{"formula": "Sc2ZrNi4Si4", "sg": "Immm", "xc": "DFT-PBE", "total magnetization per formula unit [μ_B]": 0.00}
{"formula": "hexagonal Fe1 Nb1 S2 Se2", "sg": "P-6m2, No. 187", "xc": "DFT (LDA)", "remark": "another spin order may be lower", "total magnetization per formula unit [μ_B]": 1.45}
{"formula": "hexagonal Cs1 Pr1 S2", "sg": "P63/mmc, No. 194", "xc": "r2SCAN+rVV10", "remark": "4f moments left out", "total magnetization per formula unit [μ_B]": 0.00}
{"formula": "Co4Al3Ge", "sg": "Im-3m", "xc": "DFT-r2SCAN", "total magnetization per formula unit [μ_B]": 0.00}
{"formula": "tetragonal O2 V1", "sg": "I4/m, No. 87", "xc": "SOGGA", "remark": "other calculations of this phase find no net moment", "total magnetization per formula unit [μ_B]": 1.00}
{"formula": "orthorhombic Cl1 Fe1 O1", "sg": "Pmmn, No. 59", "xc": "rVV10", "remark": "in its own antiferromagnetic order", "total magnetization per formula unit [μ_B]": 0.00}
{"formula": "monoclinic Br4 O1 V2", "sg": "C2/c, No. 15", "xc": "r2SCAN+U+rVV10", "total magnetization per formula unit [μ_B]": 0.00}
{"formula": "rhombohedral Fe1 La2 O6 Pd1", "sg": "R-3, No. 148", "xc": "DFT-PBEsol", "remark": "not the ground state", "total magnetization per formula unit [μ_B]": 3.41}
{"formula": "hexagonal Ba2 Eu1 I6", "sg": "P-62m, No. 189", "xc": "r2SCAN+rVV10", "total magnetization per formula unit [μ_B]": 7.00}
{"formula": "orthorhombic Ca1 O4 Rh2", "sg": "Pnma, No. 62", "xc": "DFT-r2SCAN", "total magnetization per formula unit [μ_B]": 0.00}
{"formula": "orthorhombic H1 Mn1 O2", "sg": "Pmn21, No. 31", "xc": "r2SCAN+U", "total magnetization per formula unit [μ_B]": 0.00}
{"formula": "RhPd6Cu", "sg": "P4/mmm", "xc": "DFT-r2SCAN", "total magnetization per formula unit [μ_B]": 3.40}